crystal, symmetry, method, result
LaMgAuZn, F-43m, r2SCAN, ε2^inter(3 eV) 9.6; ε2^inter(5 eV) 5.7
Ga9Hf2Mg, "P4/mmm, no. 123", r2SCAN, ε2^inter(3 eV) 17; ε2^inter(5 eV) 7.9
AlPtPd, "P63/mmc, no. 194", r2SCAN, ε2^inter(0.5 eV) 17; ε2^inter(0.75 eV) 33; ε2^inter(1 eV) 25; ε2^inter(1.25 eV) 25; ε2^inter(1.5 eV) 28; ε2^inter(2 eV) 20
Ca3Rh2P3, Cmcm, r2SCAN, ε2^inter(3 eV) 7.7; ε2^inter(5 eV) 7.1
PdIrRu, "P3m1, no. 156", r2SCAN, ε2^inter(0.5 eV) 200; ε2^inter(0.75 eV) 126; ε2^inter(1 eV) 85; ε2^inter(1.25 eV) 69; ε2^inter(1.5 eV) 54; ε2^inter(2 eV) 35
Sn4Ni8MgSr, "I422, no. 97", r2SCAN, ε2^inter(3 eV) 10; ε2^inter(5 eV) 8.8
LaCr4N4, I4/m, r2SCAN, ε2^inter(0.5 eV) 2.2; ε2^inter(0.75 eV) 10; ε2^inter(1 eV) 20; ε2^inter(1.25 eV) 24; ε2^inter(1.5 eV) 20; ε2^inter(2 eV) 16
InLa2F2, "I4/mmm, no. 139", r2SCAN, ε2^inter(0.5 eV) 4.5; ε2^inter(0.75 eV) 3.7; ε2^inter(1 eV) 14; ε2^inter(1.25 eV) 11; ε2^inter(1.5 eV) 8.7; ε2^inter(2 eV) 8.0
Sn2Au2La, "I4/mmm, no. 139", r2SCAN, ε2^inter(0.5 eV) 26; ε2^inter(0.75 eV) 16; ε2^inter(1 eV) 25; ε2^inter(1.25 eV) 32; ε2^inter(1.5 eV) 27; ε2^inter(2 eV) 20
Zn2Cu4Ba3, "C2/m, no. 12", r2SCAN, ε2^inter(3 eV) 5.9; ε2^inter(5 eV) 3.3
AuV2TiN, "P4/mmm, no. 123", r2SCAN, ε2^inter(0.5 eV) 30; ε2^inter(0.75 eV) 22; ε2^inter(1 eV) 26; ε2^inter(1.25 eV) 29; ε2^inter(1.5 eV) 29; ε2^inter(2 eV) 25
AuPt4Ca5, "P4/mmm, no. 123", r2SCAN, ε2^inter(3 eV) 5.0; ε2^inter(5 eV) 4.1
ordered SrMg2Ga1.5Al0.5, "P-4m2, no. 115", r2SCAN, ε2^inter(3 eV) 15; ε2^inter(5 eV) 3.2
RhFe7, "Im-3m, no. 229", r2SCAN, ε2^inter(0.5 eV) 75; ε2^inter(0.75 eV) 42; ε2^inter(1 eV) 26; ε2^inter(1.25 eV) 26; ε2^inter(1.5 eV) 23; ε2^inter(2 eV) 21
Ti5NbSb2, P-4m2, r2SCAN, ε2^inter(3 eV) 13; ε2^inter(5 eV) 7.9
Bi4La5S, "Immm, no. 71", r²SCAN+rVV10, ε2^inter(0.5 eV) 6.2; ε2^inter(0.75 eV) 2.5; ε2^inter(1 eV) 2.5; ε2^inter(1.25 eV) 6.3; ε2^inter(1.5 eV) 8.6; ε2^inter(2 eV) 9.3